Simulation summary

At the r2SCAN with HSE06's shift level, a-Ge27As34Se39 (at.%) (remark: a learned potential made the glass) shows a RI at 1550 nm of 3.306. At the r2SCAN with HSE06 band edges level, a hydrogen self-interstitial (H_i) in magnesium imide (MgNH) in #175 (in equilibrium with the phases into which the crystal would decompose) shows a defect formation enthalpy with the Fermi energy at midgap of 0.19 eV. At the DFT-PBEsol level, the copper nickel selenide Cu2Ni3Se8 in #12 shows a formation energy per atom of -0.2 eV per atom. According to DFT-r2SCAN, the vanadium ruthenium nitride V2RuN in #194 has a formation energy per atom of -0.8 eV per atom.